* hexagonal Ir3Sr5O12 in P-62m: r²SCAN states at the Fermi level 0.19 per eV per atom
* Ca2PtAg in Fm-3m: r²SCAN states at the Fermi level 0.53 per eV per atom
* monoclinic La6Sb5Te in C2/m: r2SCAN+rVV10 states at the Fermi level 0.23 per eV per atom
* orthorhombic CrHfSi in Pnma: r²SCAN states at the Fermi level 0.53 per eV per atom
* tetragonal AlNi3Ca2P4 in P-4m2: r²SCAN states at the Fermi level 0.30 per eV per atom
* hexagonal Fe3Ta4 in P6/mmm: r²SCAN states at the Fermi level 0.72 per eV per atom
* tetragonal Ca5Ge3F in I4/mcm: r²SCAN states at the Fermi level 0.41 per eV per atom
* cubic CuRuYLa in F-43m: r²SCAN states at the Fermi level 0.65 per eV per atom
* Sc6GeS3 in P21/m: r²SCAN states at the Fermi level 0.68 per eV per atom
* rhombohedral Sc8Si3Te4Se in R-3m: r²SCAN states at the Fermi level 0.33 per eV per atom
* monoclinic Y6Si2AsS3 in C2/m: r²SCAN states at the Fermi level 0.18 per eV per atom
* orthorhombic Pt3RhMn in Cmcm: r²SCAN states at the Fermi level 0.88 per eV per atom